First-principles data

Within r²SCAN+D3(BJ), ZrTi3N2 in Imma is found to have a unit cell volume (24 atoms) of 313.8 Å³. KPrS2 in R-3m was studied in r2SCAN, where its unit cell volume (hexagonal axes) equals 340.2 Å³ and its number of atoms in the cell equals 12. Within r2SCAN, Li7Ag32AuF40 in P4 is found to have a volume of the conventional unit cell (80 atoms) of 1040 Å³. hexagonal TaSi<sub>2</sub> was studied in r2SCAN, where its conventional cell volume equals 129.7 Å³ and its number of atoms in the cell equals 9. Hf2SiN4 in R3m was studied in SevenNet-0 (machine-learned potential) (remark: doubtful: it relaxed to a cell whose proportions differ from the given one's by over 8%), where its volume of the unit cell (hexagonal axes) equals 495.9 Å³, its number of atoms in the cell equals 42 and its volume per atom equals 11.81 Å³. Ru<sub>3</sub>Co in Cmmm was studied in LDA, where its cell volume V (Z = 2) equals 102.8 Å³. Within r²SCAN+rVV10, AcN in P6<sub>3</sub>mc is found to have a unit cell volume of 98.60 Å³ and a number of atoms in the cell of 4. Within rVV10, W3ReS7Te in P3m1 is found to have a conventional cell volume (Z = 1) of 231.7 Å³. AgCo<sub>2</sub>SbTe<sub>4</sub> in I-42m was studied in PBEsol, where its volume of the conventional unit cell (16 atoms) equals 431.4 Å³. Within LDA, CuAu-I ordered GaInAs2 in P-4m2 is found to have a conventional cell volume of 99.42 Å³ and a number of formula units Z of 1. Within r²SCAN+rVV10, Ba<sub>2</sub>InO<sub>3</sub>Cl in P4/nmm is found to have a unit cell volume of 266.4 Å³ and a number of atoms in the cell of 14. Within r²SCAN50, Li2CaSiSe4 in I-4 is found to have a volume of the unit cell (Z = 2) of 411.6 Å³. AlPOSe<sub>3</sub> in P1 was studied in r2SCAN, where its cell volume V equals 145.8 Å³ and its number of atoms in the cell equals 6. Ge<sub>2</sub>SiN<sub>4</sub> in P2<sub>1</sub>/m was studied in PBE, where its volume of the unit cell equals 167.5 Å³, its number of atoms in the cell equals 14 and its volume per atom equals 11.97 Å³. Within PBE, Mo3Al5 in P4/mmm is found to have a volume of the unit cell of 122.4 Å³ and a number of atoms in the cell of 8. CuIr<sub>2</sub> in P-3m1 was studied in vdW-DF3-opt1, where its unit cell volume equals 40.44 Å³ and its number of atoms in the cell equals 3. Be<sub>4</sub>AgZn in F-43m was studied in PET-OMat-S (machine-learned potential), where its conventional cell volume (Z = 4) equals 249.9 Å³ and its volume per atom equals 10.41 Å³. Na<sub>2</sub>KIrF<sub>6</sub> in Fm-3m was studied in PBEsol, where its volume of the unit cell (40 atoms) equals 682.7 Å³ and its volume per atom equals 17.07 Å³. Within r2SCAN, Zn<sub>3</sub>NiSn<sub>4</sub>P<sub>16</sub>O<sub>48</sub> in P1 is found to have a unit cell volume (Z = 1) of 1022 Å³. BaCa3O4 in Cmmm was studied in PBEsol, where its volume of the unit cell (16 atoms) equals 245.7 Å³. Within SevenNet-0 (machine-learned potential), Co<sub>2</sub>Ag<sub>3</sub>Cu in P3m1 is found to have a unit-cell volume (Z = 1) of 88.47 Å³ and a volume per atom of 14.75 Å³. Cd<sub>3</sub>In<sub>2</sub>SiO<sub>8</sub> in Cm was studied in MACE-MPA-0 (machine-learned potential), where its volume of the conventional unit cell equals 382.0 Å³ and its number of atoms in the cell equals 28. CaCo<sub>4</sub>O<sub>5</sub> in Cmc2<sub>1</sub> was studied in r²SCAN+U, where its conventional cell volume equals 513.6 Å³, its number of formula units Z equals 4 and its volume per atom equals 12.84 Å³. Within HSE06+D3, PtRuP<sub>8</sub>F<sub>24</sub> in R3m is found to have a cell volume V (hexagonal axes) of 1635 Å³ and a number of formula units Z of 3.